First-principles data

r²SCAN run on Heusler Ni2MnGe [Fm-3m] finished: spectral width of the hyperbolic region = 0.00 eV, C* = 10, CIE 1976 lightness (L*) = 73.4, a* (CIE 1976 L*a*b*) = -5, b* color value (+ yellow, − blue) = 9, smallest principal value of ħω_p = 6.13 eV